Simulation summary

AgAuSe₄ in P2/c by r2SCAN meta-GGA -> electron effective mass mn* (density of states) 0.36 m_0, conduction-band effective DOS at 300 K 5.3e+18 cm^-3, energy separation to the next conduction band 0.17 eV, hole effective mass 0.47 m_0, density of states effective mass of holes 0.71 m_0, hole effective density of states (Nv) at 300 K 1.5e+19 cm^-3
RbHSe in P2₁/m by rSCAN -> computed band gap Eg 3.05 eV
CuAg5As2S8 in C2, at 2 GPa by HSE06 hybrid DFT -> maximum distance from As to its first-shell neighbors 2.201 Å, dilatation ΔV/V -3.318 %
C8H24Br3N4O4Pd in C2 by r²SCAN+rVV10 (remark: metallic, and in good metals electrons carry most of the heat) -> B/G ratio 2.16, longitudinal wave velocity 3.78 km s⁻¹, transverse sound velocity 2.02 km s⁻¹, average speed of sound 2.26 km s⁻¹, θ_Debye 319 K, lower limit of lattice thermal conductivity 0.98 W/mK
PbTiF6 in Fm-3m, +1.5% uniaxial strain along [001] by r2SCAN meta-GGA -> E_strained − E_unstrained 1.736 meV atom⁻¹, tension-positive uniaxial stress 1.759 GPa
GaVMo₃S₈ in R3m by r2SCAN meta-GGA -> second-order elastic constant C11 168 GPa, second-order elastic constant C12 64.5 GPa, second-order elastic constant C13 49.5 GPa, second-order elastic constant C33 174 GPa, second-order elastic constant C44 43.9 GPa, second-order elastic constant C14 0.1 GPa
GaCr(BO₃)₂ in R3̄, calculated at 600 K by r²SCAN+U -> phonon thermal conductivity 11 W/mK, isotopically pure lattice thermal conductivity 11 W/mK, phonon thermal conductivity κph in grains of size 100 nm 7.8 W/mK, lattice contribution to the thermal diffusivity 2.7 mm²/s, constant-volume heat capacity 4.01 MJ/(m³ K), specific-heat-weighted anharmonic phonon linewidth in percent of frequency 1.8
LiAl₂Te₃I in Pma2 by r²SCAN+rVV10 -> mass density 4.27 g/cm^3, signed distance to the hull of all other phases (positive above) 24 meV atom⁻¹, crystal binding energy relative to isolated atoms 3.32 eV atom⁻¹
Cu₃SnSeS₃ in Cm by r2SCAN meta-GGA -> band center ε_4p − EF of occupied Se states -3.40 eV, 3p orbital population per S atom (occupied states) 4.8, band center ε_3p − EF of occupied S states -3.95 eV
ZrV₂Ga₄ in I4/mmm by r²SCAN+SOC -> MCA energy -0.060 meV per magnetic atom
Ga2Al2PAs3 in R3m, on the lattice of In2Al2PAs3 by SevenNet-0 (machine-learned potential) -> softest optical mode frequency at q = 0 (negative if unstable) 56.34 cm⁻¹
C8H6O4 in P21/c by r²SCAN+rVV10 -> me* at 2° from c 1.8 m_0, me* at 2° from the (100) plane normal 2.9 m_0, effective electron mass in the b direction 3.1 m_0
RbTlCoO₃ in P1̄ by HSE06 hybrid DFT -> highest Co on-site moment magnitude within atom-centered spheres 2.46 μ_B
Ca₃Pd₂Ga₃Ge in P6̄2m, (101̄0)-oriented surface, t_film = 18.8 Å by DFT (PBEsol) -> specific surface energy 1.03 J m-2
Nb3Al2C in P4132, (110) surface by r2SCAN meta-GGA -> specific surface energy 2.38 J m-2
Cs₂TlMg₂F₇ in I4/mmm by r2SCAN meta-GGA -> principal component of the electric field gradient at the cesium site 4.12 ×10²¹ V/m², Cs quadrupolar asymmetry parameter ηQ 0.00, magnitude of the Cs quadrupole coupling constant 0.342 MHz, highest Cs NQR frequency 0.073 MHz, principal component of the electric field gradient at the thallium site -0.45 ×10²¹ V/m², Tl quadrupolar asymmetry parameter ηQ 0.00
TaMo10 in C2/m by r2SCAN meta-GGA -> 5d orbital population per Ta atom (occupied states) 3.9, band center ε_5d − EF of occupied Ta states -2.70 eV, 4d orbital population per Mo atom (occupied states) 5.2, band center ε_4d − EF of occupied Mo states -2.86 eV
Sr₂HfNbO₆ in P4/mmm by MACE-MPA-0 (machine-learned potential) -> bulk elastic modulus 162 GPa
Zn₂GeSiN₄ in I4̄, missing germanium atom (v_Ge), host decomposition products as atomic reservoirs by r²SCAN with HSE06 band edges (remark: further charges may be stable) -> charge-state -2 formation energy (EF at the VB maximum) 12.08 eV, charge-state -4 formation energy (EF at the VB maximum) 19.45 eV
Rb₅Nb₃OF₁₈ in I4cm by r2SCAN meta-GGA -> ⟨V_Bader⟩(Rb) 25.7 Å3, ⟨V_Bader⟩(Nb) 8.6 Å3, ⟨V_Bader⟩(O) 16.3 Å3, ⟨V_Bader⟩(F) 15.9 Å3
DyPtSi in Pnma by r2SCAN meta-GGA -> resistivity temperature coefficient α at 300 K 0.36 % per K, ρ(77 K) 6.3 micro-ohm cm, resistivity of a 8 nm nanowire along the most favorable of the three axes at 300 K 34 micro-ohm cm, current-weighted average electron MFP ⟨ℓ⟩ at 300 K 5.8 nm, Drude momentum relaxation time at 300 K 8.2 fs, electronic thermal conductivity κe at 300 K estimated using the Wiedemann-Franz law 21 W/mK
MgAu(100) (Pm3̄m) grown on MgIn₂S₄(100) (Fd3̄m) by r²SCAN+rVV10 -> shortest interatomic distance across the interface 2.45 Å, interface dipole potential step ΔV -1.72 eV
Ba₃SrRu₂O₉ in C2/c by r²SCAN shifted to the HSE06 gap -> real part of the refractive index for E ∥ b at 589 nm 2.26, n (E ∥ a, λ = 589 nm) 2.26, c-axis refractive index at 589 nm 2.44
Sr3(AsO4)2 in R-3m, electrons by HSE06+SOC -> thermoelectric power at 600 K and a carrier density of 1e+18 cm⁻³ -468 μV K⁻¹, thermoelectric power at 600 K and a carrier density of 1e+19 cm⁻³ -273 μV K⁻¹, thermoelectric power at 600 K and a carrier density of 1e+20 cm⁻³ -106 μV K⁻¹
Ca₂Co₂RhIr₂B₄ in Fmmm by r2SCAN meta-GGA -> CIELAB lightness 72, a* -1, b* (CIELAB color) 5, colour coordinate C* (CIELAB) 5
Ag₃(PF₆)F₂ in C222 by r²SCAN+rVV10 -> ⟨V_Bader⟩(Ag) 21.8 Å3, ⟨V_Bader⟩(P) 2.1 Å3, ⟨V_Bader⟩(F) 13.8 Å3
SrAcVO₄ in I4mm by r²SCAN+U -> average electron effective mass 0.88 m_0
Mg₂Sn₂As₃P in C2, neodymium dopant on a magnesium site (Nd_Mg) by r²SCAN+rVV10 with HSE06 band edges (remark: 4f levels left out) -> (1+/0) thermodynamic transition level above the valence band edge 1.47 eV, (1+/0) thermodynamic transition level below the conduction band edge 0.01 eV
Mg₂Pd₅P in Pbam by r2SCAN meta-GGA -> 4d orbital population per Pd atom (occupied states) 9.4, band center ε_4d − EF of occupied Pd states -3.42 eV, 3p orbital population per P atom (occupied states) 3.7, band center ε_3p − EF of occupied P states -5.13 eV
BaFeRuAs2 in I-4m2 by r2SCAN meta-GGA -> 5p orbital population per Ba atom (occupied states) 6.0, band center ε_5p − EF of occupied Ba states -14.13 eV, 3d orbital population per Fe atom (occupied states) 6.7, band center ε_3d − EF of occupied Fe states -2.85 eV, 4d orbital population per Ru atom (occupied states) 7.5, band center ε_4d − EF of occupied Ru states -2.61 eV
Mg₂FeRuGe₂ in Ibam by r2SCAN meta-GGA -> second-order elastic constant C11 198 GPa, second-order elastic constant C12 67.7 GPa, second-order elastic constant C13 36.3 GPa, second-order elastic constant C22 165 GPa, second-order elastic constant C23 63.4 GPa, second-order elastic constant C33 169 GPa
Na₄AgF₅ in Immm, magnesium dopant on a sodium site (Mg_Na), 4i, frac. coords. 0 0 0.2, growth conditions minimizing the defect's E_form by r²SCAN with HSE06 band edges (remark: further charges may be stable) -> formation energy for EF in the middle of the band gap 1.93 eV